formula & symmetry & theory & remark & top optical phonon [cm⁻¹] \\
\hline
TiW & P2_1/m, #11 & DFT-r2SCAN & without LO-TO splitting & 266 \\
Ba2ZnSi & R3m, #160 & DFT-PBEsol & without LO-TO splitting & 293 \\